Calculated properties

HSE06 hybrid DFT predicts that a Ti vacancy in BaSr<sub>3</sub>Ti<sub>4</sub>O<sub>12</sub> (P4/mmm) (2h site at (0.5, 0.5, 0.13)) (remark: By its imaginary polar vibration the perfect crystal would distort at 0 K, and these numbers are for the undistorted form) has a (2+/+) defect level above the top of the valence band of 0.74 eV, a (2+/+) defect level below the bottom of the conduction band of 2.54 eV, a (+/0) defect level above the top of the valence band of 1.04 eV, a (+/0) defect level below the bottom of the conduction band of 2.25 eV, a (0/4−) defect level above the top of the valence band of 1.28 eV and a (0/4−) defect level below the bottom of the conduction band of 2.01 eV.

r2SCAN meta-GGA predicts that substitutional C on the N site next to substitutional Be on the Al site in wurtzite AlN has a (0/−) defect level above the top of the valence band of 1.18 eV and a (−/2−) defect level above the top of the valence band of 2.41 eV.

r2SCAN meta-GGA predicts that Mg2Zn2In (Cmmm) has an average Bader volume per Mg atom of 7.1 Å^3, an average Bader volume per Zn atom of 23.3 Å^3 and an average Bader volume per In atom of 34.5 Å^3.

r²SCAN + spin-orbit coupling gives Ag3SeO3F3 (R3) (remark: The undoped crystal's own electrons and holes change the coefficient by 10 μV/K or more up to 10²¹ per cm³ at 300 K, up to 10²¹ at 600 K and up to 10²¹ at 900 K, and the second set's often at heavier doping and lower temperature too. Those values, of which some even have their sign reversed, hang on the overlap, and on giving electrons and holes the same relaxation time. r2SCAN can close a real gap. HSE06 gives these bands a gap of 0.95 eV; The holes are so heavy that they may hop rather than move in bands, which the calculation assumes) an undoped conductivity σ along lattice vector a divided by scattering time τ at 300 K of 5.8 ×10¹⁸ per Ω m s, an undoped conductivity σ along lattice vector a divided by scattering time τ at 600 K of 10 ×10¹⁸ per Ω m s, an undoped conductivity σ along lattice vector a divided by scattering time τ at 900 K of 15 ×10¹⁸ per Ω m s, an undoped electrical conductivity over relaxation time along the c axis at 300 K of 4.0 ×10¹⁸ per Ω m s, an undoped electrical conductivity over relaxation time along the c axis at 600 K of 8.0 ×10¹⁸ per Ω m s and an undoped electrical conductivity over relaxation time along the c axis at 900 K of 13 ×10¹⁸ per Ω m s.

r2SCAN meta-GGA gives FeRh<sub>4</sub>ZnIn<sub>2</sub> (P4/mmm) an average DOS within approximately ±0.4 eV of the Fermi level of 0.291 states/eV per atom, a spin polarization near the Fermi level of -24.43 % and a highest spin moment of any atom of 3.500 Bohr magnetons.

r2SCAN meta-GGA predicts that Y<sub>2</sub>CuHfO<sub>6</sub> (C2/c) has an enthalpy of formation of -3.20 eV atom⁻¹.

r2SCAN meta-GGA predicts that MgSc<sub>3</sub>CrZr<sub>3</sub>N<sub>8</sub> (Pmmm) has a D<sub>calc</sub> of 5.49 g cm⁻³, an E<sub>hull</sub> (compound itself excluded from the hull) of 28 meV/atom, an energy of cohesion of 6.36 eV atom⁻¹ and a total DOS at the Fermi energy of 0.17 per eV per atom.

r2SCAN meta-GGA predicts that YPa<sub>2</sub>O<sub>6</sub> (Immm) has a Pa magnetic moment of 0.39 Bohr magnetons.